Computed values

Within r²SCAN+U, ZnCoPO₅H in P1̄, #2 is found to have a conventional cell volume (Z = 2) of 212.2 Å³ and a volume per atom of 11.79 Å³.
mixed-valence perovskite AuCsBr₃ was studied in HSEsol, where its cell volume V equals 680.6 Å³ and its number of formula units Z equals 4.
Within r²SCAN+rVV10, MgSc₄Sb₄Te in Immm, #71 is found to have a cell volume V of 509.6 Å³ and a number of formula units Z of 2.
Within DFT-LDA, BiSnK in P6₃mc, #186 is found to have a unit-cell volume (Z = 2) of 214.2 Å³.
Within PET-OMAD-S (machine-learned potential), Mo₂AsP in Pmc2₁, #26 is found to have a unit cell volume of 120.3 Å³ and a number of atoms in the cell of 8.
CuNiSr₂ in P6₃/mmc, #194 was studied in rev-vdW-DF2, where its cell volume V equals 238.3 Å³, its number of atoms in the cell equals 8 and its volume per atom equals 29.79 Å³.
Within HSE06 hybrid DFT, LiAgBaSe₂ in Cmme, #67 is found to have a unit-cell volume of 502.2 Å³ and a number of formula units Z of 4.
ZnScGaSe2STe in P1 was studied in MACE-MPA-0+D3(BJ) (machine-learned potential), where its unit cell volume equals 183.3 Å³ and its number of formula units Z equals 1.
Within DFT (PBEsol), GaIn₄As₅ in I4̄, #82 is found to have a unit cell volume (20 atoms) of 539.9 Å³.
ZnCa₂Te₂S in Immm, #71 was studied in WC, where its cell volume V equals 317.5 Å³ and its number of atoms in the cell equals 12.
Al₃LiSi₆ in Pmma, #51 was studied in r2SCAN meta-GGA, where its volume of the conventional unit cell (20 atoms) equals 369.4 Å³ and its volume per atom equals 18.47 Å³.
Within r2SCAN meta-GGA, Rh₂RuHfB in P4/mmm, #123 is found to have a unit cell volume (5 atoms) of 68.50 Å³.
Zn₄Sc₃ in I4/mmm, #139 was studied in r2SCAN meta-GGA, where its unit cell volume equals 250.6 Å³ and its number of atoms in the cell equals 14.
Ni₅Fe₇ in Cmmm, #65 was studied in r2SCAN meta-GGA, where its volume of the conventional unit cell equals 274.1 Å³ and its number of atoms in the cell equals 24.
Within DFT (PBE), Ta₂LiKS₆ in R3, #146 is found to have a unit cell volume (hexagonal axes) of 649.3 Å³ and a number of atoms in the cell of 30.
MnTa₄ in I4/m, #87 was studied in DFT (PBEsol), where its volume of the conventional unit cell (10 atoms) equals 162.1 Å³.
Ni2MnIn in Fm-3m was studied in rev-vdW-DF2, where its unit cell volume (16 atoms) equals 217.4 Å³.
Within r²SCAN+rVV10, AuYRbTe₃ in Cmcm, #63 is found to have a conventional cell volume of 792.0 Å³ and a number of atoms in the cell of 24.
K2TeO3 in P63 was studied in DFT (PBE), where its unit-cell volume equals 255.0 Å³, its number of formula units Z equals 2 and its volume per atom equals 21.25 Å³.
PbHgLa₂Si₂ in Imm2, #44 was studied in DFT (PBEsol), where its unit cell volume (Z = 2) equals 302.9 Å³.
Within r²SCAN+rVV10, olivine-type cadmium orthogermanate is found to have a volume of the conventional unit cell (28 atoms) of 380.2 Å³.
Li₅BO₄ in Pbca, #61 was studied in r²SCAN+rVV10, where its unit cell volume equals 626.4 Å³, its number of formula units Z equals 8 and its volume per atom equals 7.830 Å³.
Within r2SCAN meta-GGA, KAu4Sn6 in Fddd is found to have a volume of the conventional unit cell of 2172 Å³ and a number of atoms in the cell of 88.
lanthanum copper oxysulfide (LaCuOS) in Cmme, #67 was studied in HSE06 hybrid DFT, where its unit cell volume equals 293.9 Å³ and its number of formula units Z equals 4.